When Co4AgRu5 [P4/mmm] (+2% uniaxial strain along [100], other dimensions held) is calculated with r²SCAN, the density of states within about 0.2 eV of the Fermi energy is 1.247 states/eV per atom, the spin polarization ratio near the Fermi energy is -1.17 % and the largest local spin magnetic moment μ_spin is 1.560 μB.
We ran r²SCAN on YKSeTe [R3m, #160] and found that its calculated electronic band gap is 1.8 eV.
We ran HSE06 on a vacancy–nitrogen defect pair (V_{Zn}–N_{Te}) in zinc-blende ZnTe (remark: N_Te–v_Zn(+2) can rearrange into a lower defect; the host may rearrange around N_Te–v_Zn(+2); N_Te–v_Zn can rearrange into a lower defect) and found that its Eb for (N_{Te}-V_{Zn})^2+ formed from N_{Te}^1- + V_{Zn}^0 + 3 h⁺ (> 0 is attractive) is 0.63 eV.
When an oxygen interstitial (O_{i}) in TiNaCsO3 [Cmcm, #63] is calculated with r2SCAN with HSE06 band edges, the N_unpaired (q = +1) is 1, the N_unpaired (q = 0) is 0.00, the N_unpaired (q = -1) is 1 and the N_unpaired (q = -2) is 0.00.
We ran r2SCAN+rVV10 on RbBaDyBr6 [P-31c] and found that its conduction-band effective mass parallel to the ab plane is 2.3 m_0 and its me* along c is 13 m_0.
We ran r2SCAN+rVV10 on Pnma SrHfO3(010) on I-42m Cu2CdSnS4(001) and found that its work of separation per unit area is 0.959 J m-2, its minimum distance across the interface d_min is 1.98 Å and its dipole potential step across the interface is 0.00995 eV.
When GaLa2Ge [P2_1/m, #11] is calculated with r²SCAN, the occupation n_4p per Ga atom is 2.1, the mean energy of the filled gallium 4p states measured from the Fermi level is -1.75 eV, the occupation n_4s per Ge atom is 1.3, the mean energy of the filled germanium 4s states measured from the Fermi level is -8.21 eV, the occupation n_4p per Ge atom is 2.9 and the mean energy of the filled germanium 4p states measured from the Fermi level is -2.09 eV.
When YTlCl6 [R-3, #148] is calculated with r2SCAN+rVV10 shifted to the HSE06 gap, the no(589 nm) is 2.04 and the n (E ∥ c, λ = 589 nm) is 2.05.
We ran r²SCAN on Pd3Ni4Co [I4/mmm, #139] and found that its unscreened plasma energy of the conduction electrons is 5.67 eV, its lowest of the three principal unscreened plasma energies is 5.38 eV, its −ε′/ε″ (633 nm) is 0.89, its opaque-surface solar absorptance α_sol is 25 %, its visible transmittance T_vis at a film thickness of 10 nm is 22 % and its width of the hyperbolic frequency range is 0.00 eV.
We ran r²SCAN on Cu4MgCa5 [C2/m, #12] and found that its g(EF) is 0.61 per eV per atom.
We ran r2SCAN+U on Ti11O14 [P-1, #2] and found that its occupation n_3d per Ti atom is 2.4, its normalized first moment of the occupied Ti 3d projected density of states about the VBM is -3.20 eV, its occupation n_2p per O atom is 5.0 and its normalized first moment of the occupied O 2p projected density of states about the VBM is -6.02 eV.
We ran r²SCAN on CsNbP2O8(11-2) surface [C2/m, #12] (2 O termination above O, from the bulk band edges) and found that its CBM depth below vacuum is 5.0 eV.
When OsKOF4 [C2/m, #12] is calculated with r²SCAN, the 44 component of the elastic stiffness tensor in Voigt notation is 27.4 GPa, the 55 component of the elastic stiffness tensor in Voigt notation is 11.8 GPa, the 66 component of the elastic stiffness tensor in Voigt notation is 16.4 GPa, the 15 component of the elastic stiffness tensor in Voigt notation is 10.4 GPa, the 25 component of the elastic stiffness tensor in Voigt notation is -2.6 GPa and the 35 component of the elastic stiffness tensor in Voigt notation is 2.6 GPa.
We ran r²SCAN on Al2PtSc [Cmcm, #63] and found that its crystallographic density Dx is 7.06 g cm⁻³, its formation energy with respect to competing phases is -22 meV atom⁻¹, its cohesive energy is 5.27 eV per atom and its N(EF) is 0.37 per eV per atom.
We ran r²SCAN on Mn9S8 [Fm-3m, #225] and found that its V/N is 19 Å³ per atom.
We ran r2SCAN+rVV10 on CH10BN3 [I41/amd] and found that its occupation n_2p per N atom is 4.2 and its normalized first moment of the occupied N 2p projected density of states about the VBM is -5.00 eV.
We ran PBEsol+DMFT on Al2CoFe4 [R-3m, #166] and found that its highest long-lived on-site d-electron moment in the paramagnetic (PM) phase is 1.844 μB and its instantaneous d-shell moment (maximum over sites) is 2.345 μB.
We ran r²SCAN on CaPtInSn [Amm2] and found that its interband contribution to ε2 at 0.5 eV is 39, its interband contribution to ε2 at 0.75 eV is 31, its interband contribution to ε2 at 1 eV is 29, its interband contribution to ε2 at 1.25 eV is 24, its interband contribution to ε2 at 1.5 eV is 22 and its interband contribution to ε2 at 2 eV is 18.
When B20 manganese monogermanide is calculated with r²SCAN, the V/N is 14 Å³ per atom.
When Fe2LaGe2 [I4/mmm, #139] is calculated with r²SCAN, the enthalpy of formation is -0.4 eV per atom.
When aluminum azide [R-3, #148] is calculated with GW (G0W0@HSE06), the calculated electronic band gap is 7.4 eV.
When VCaSi4O11 [Pna2_1, #33] is calculated with r2SCAN+U, the 44 component of the elastic stiffness tensor in Voigt notation is 16.7 GPa, the 55 component of the elastic stiffness tensor in Voigt notation is 37.0 GPa and the 66 component of the elastic stiffness tensor in Voigt notation is 30.2 GPa.
We ran r2SCAN shifted to the HSE06 gap on TbWO4Br [P-1] and found that its RI at 589 nm (vibration direction 11° from b) is 1.93, its n(589 nm) at 15° from the a axis is 2.01 and its refractive index at 589 nm normal to the ab plane is 2.05.
We ran r2SCAN+rVV10 on LiLaTe2 [Pmmn] and found that its effective mass of electrons is 0.49 m_0.
When CuTeF6 [P-1] is calculated with r²SCAN (remark: without LO-TO splitting), the highest optical phonon frequency at Γ is 512 cm-1.
When germanium nitride [P31c, #159] is calculated with r²SCAN, the total (electronic + ionic) dielectric constant is 9. As measured, Ge3N4 (amorphous) has a static permittivity of 8 (film, vapor deposited, average over growth temperatures).
When AlHgCuSe3 [C222_1, #20] is calculated with r2SCAN+rVV10, the crystallographic density Dx is 6.17 g cm⁻³, the formation energy with respect to competing phases is 19 meV atom⁻¹ and the cohesive energy is 3.34 eV per atom.
We ran r²SCAN on Ag5Ca2F12 [P-1, #2] and found that its calculated minimum direct energy gap is 0.57 eV.
When holes in PrRhC2 [Amm2] is calculated with r2SCAN + SOC (remark: The undoped crystal's own electrons and holes change the coefficient by 10 μV/K or more up to 10²¹ per cm³ at 300 K, up to 10²¹ at 600 K and up to 10²¹ at 900 K, and the second set's often at heavier doping and lower temperature too. Those values, of which some even have their sign reversed, hang on the overlap, and on giving electrons and holes the same relaxation time. r2SCAN can close a real gap), the Seebeck coefficient (1e+18 cm⁻³ doping, 600 K) is -14 uV/K, the Seebeck coefficient (1e+19 cm⁻³ doping, 600 K) is -14 uV/K, the Seebeck coefficient (1e+20 cm⁻³ doping, 600 K) is -13 uV/K and the Seebeck coefficient (1e+21 cm⁻³ doping, 600 K) is -10 uV/K.
When a selenium-on-bismuth antisite (Se_{Bi}) in rhombohedral bismuth selenide [R-3m, #166] is calculated with r2SCAN+rVV10 with HSE06 band edges (remark: further charges may be stable), the zero-phonon line for hole capture in charge state 0 is 0.43 eV, the Franck–Condon shift for hole capture at charge 0 is 0.41 eV, the average phonon energy for hole capture in charge state 0 is 8 meV, the lower bound to the Huang-Rhys S factor for hole capture at a centre in charge state 0 is 52.1 and the classical activation barrier to radiationless hole capture at a centre of charge 0 is 0.00 eV.
We ran r²SCAN on Ni5As [Cmmm, #65] and found that its maximum ρλ over the transport axes is 13.8 ×10⁻¹⁶ Ω m² and its degree of transport spin polarisation is 52 %.
We ran r²SCAN on Ag2BaSiF8 [P2/m, #10] and found that its Si-site Vzz is 0.58 ×10²¹ V/m² and its silicon electric field gradient (EFG) asymmetry parameter is 0.83.